Calculated properties

Mg2P2Se6 in C2/m, silicon replacing phosphorus (Si(P)) | the study of a defect (r²SCAN+rVV10, against HSE06's band edges) | defect's formation energy in mid-gap, under the growth that favours it 0.06 eV
W2Sr3O9 in C2/c, interstitial gallium (Ga(i)) | the study of a defect (r²SCAN, against HSE06's band edges, with one trapped carrier's self-interaction removed) | defect's formation energy in mid-gap, under the growth that favours it -1.06 eV | interstitial's formation energy in mid-gap, from its element -1.11 eV
AlHg2CuSe4 in I-4, interstitial silver (Ag(i)) | the study of a defect (r²SCAN, against HSE06's band edges) | defect's formation energy in mid-gap, under the growth that favours it 0.67 eV | interstitial's formation energy in mid-gap, from its element 0.67 eV
monoclinic AlNbO4 in C2/m, Si on Al's site | the study of a defect (r²SCAN, against HSE06's band edges, with one trapped carrier's self-interaction removed) | defect's formation energy in mid-gap, under the growth that favours it -0.53 eV
GeSiS4 in I-4, antimony replacing germanium (Sb(Ge)) | the study of a defect (r²SCAN, against HSE06's band edges) | defect's formation energy in mid-gap, under the growth that favours it 1.11 eV
cadmium silicon phosphide in Pca21, silver replacing cadmium (Ag(Cd)) | the study of a defect (r²SCAN+rVV10, against HSE06's band edges) | defect's formation energy in mid-gap, under the growth that favours it 0.29 eV
SnHgCuAgTe4 in I-4, interstitial oxygen (O(i)) | the study of a defect (r²SCAN, against HSE06's band edges) | defect's formation energy in mid-gap, under the growth that favours it 1.72 eV | interstitial's formation energy in mid-gap, from its element -0.74 eV